DFT results

[DFT-PBEsol] CrNiP (Pnma, no. 62) (remark: not the ground state): total magnetic moment = 1.25 μB/formula unit
[r2SCAN+U] ZrV3O9 (P2_1, no. 4) (remark: the magnetic order is undecided): magnetic moment = 1.00 μB/formula unit
[r2SCAN+rVV10] Hg2SbF6 (I4/mmm, no. 139) (remark: the magnetic order is undecided): magnetic moment = 1.00 μB/formula unit
[DFT (LDA)] KVS2O8 (C2/m, no. 12) (remark: other calculations of this phase find no net moment): total magnetic moment = 2.00 μB per formula unit